Simulation summary

Compound; Symmetry; Theory; Remark; Formation energy [eV/atom]
orthorhombic KCuThS₃ (potassium copper thorium sulfide); Cmcm; r2SCAN; -; -1.69
cubic Sc₆Ga₂C (scandium gallium carbide); Fm3̄m; SCAN; doubtful: it includes the strain energy of another functional's geometry; -0.60
orthorhombic MoMnB₂ (molybdenum manganese boride); Amm2; r2SCAN; -; -0.49
ZnCrRhO4; Imma; r2SCAN+U; -; -1.75